Calculated properties

When zinc blende cadmium sulphide is calculated with a photodiode's simulation (drift-diffusion, with HSE06's gap and carriers and r2SCAN's spectrum) (remark: for evenly absorbed light, since the calculation absorbs none), the photodiode 3 dB bandwidth is 2.09 GHz and the photodiode saturation current density is 289.2 A/cm².
We ran a photodiode's simulation (drift-diffusion, with HSE06's gap and AMSET on r2SCAN's bands) on ScGaO3 (space group P6_3cm) and found that its photodiode 3 dB bandwidth is 8.80 GHz, its η × f_3dB is 8.80 GHz, its photodiode saturation current density is 875.7 A/cm² and its photodiode quantum efficiency (QE) at 193 nm is 100 %.